Computed values

Crystal & Space group & Method & Result \\
\hline
In4 S5 Te1 & C2/m & LC-ωPBE+SOC & unit cell volume 468.8 Å³; number of formula units Z 2 \\
Cd1 In4 Sn4 & Cm & PBEsol & cell volume V 457.7 Å³; number of atoms in the cell 18 \\